Calculated properties

[r2SCAN with HSE06 band edges] tetragonal Ba2MgSi2O7 (space group P-421m), magnesium antisite on the barium site (Mg_Ba): emission width at 300 K (electron capture at charge +1) = 0.74 eV